Computed values

r²SCAN+U run on Sr8Co8O23 in No. 107, neutral vacant strontium site, Wyckoff position 8d at (0.25, 0, 0), in the Sr-rich limit finished: defect formation enthalpy ΔHf = 9.41 eV
DFT-r2SCAN run on Cr5Ge3 in No. 140, neutral vacant germanium site, 4a site (0, 0, 0.25), Ge-rich conditions finished: defect formation enthalpy ΔHf = -0.29 eV
MACE-MPA-0 (machine-learned potential) run on Ga4Al4As7Sb in No. 8, neutral vacant arsenic site (site 1 of 7), vs. pure elements, 32 atoms/cell finished: defect formation enthalpy ΔHf = 2.89 eV
PET-MAD-S 1.6 (machine-learned potential) run on Ba2ScPbO6 in No. 225, neutral vacant barium site, vs. pure elements, 30 atoms/cell finished: defect formation enthalpy ΔHf = 10.45 eV
DFT-r2SCAN run on SrNb3Cl3F6 in No. 12, neutral vacant niobium site, niobium-rich environment finished: defect formation enthalpy ΔHf = 2.95 eV
DFT (LDA) run on Mo4S2SeTe5 in No. 156, neutral vacant molybdenum site (site 1 of 4), vs. pure elements, 36 atoms/cell (remark: doubtful: it includes the strain energy of another functional's geometry) finished: defect formation enthalpy ΔHf = 3.51 eV
DFT (LDA) run on BaAl2Sn2 in No. 139, neutral vacant barium site, vs. pure elements, 25 atoms/cell (remark: doubtful: it includes the strain energy of another functional's geometry) finished: defect formation enthalpy ΔHf = 3.11 eV
MACE-MPA-0 (machine-learned potential) run on LaGe5 in No. 71, neutral vacant germanium site (10-fold site), Ge-rich environment, 24 atoms per supercell finished: defect formation enthalpy ΔHf = 0.01 eV
DFT-r2SCAN run on Ru2IrCuAl4 in P4/mmm, neutral Ir-on-Ru antisite (site 1 of 2), 32-atom cell, from the pure elements finished: defect formation enthalpy ΔHf = -0.79 eV
DFT-PBEsol run on hexagonal GdH3 in No. 165, neutral vacant gadolinium site, Gd-rich environment, 24 atoms per supercell finished: defect formation enthalpy ΔHf = 6.62 eV
r²SCAN+rVV10 run on Mg3Al2Se6 in R3, neutral Mg vacancy, Mg-rich finished: defect formation enthalpy ΔHf = 4.25 eV
DFT-r2SCAN run on YHfGe in P4/nmm, neutral Y-on-Hf antisite, 24-atom cell, from the pure elements finished: defect formation enthalpy ΔHf = 0.46 eV